| crystal | symmetry | case | method | maximum distance from C to its first-shell neighbors [Å] | change in cell volume [%] |
|---|---|---|---|---|---|
| C4H4I2ZnN2 | Imma | at 1.5 GPa | rVV10 | 1.087 | -6.374 |
| C22H12S2 | P21 | at 4 GPa | r2SCAN+D3(BJ) | 1.434 | -16.32 |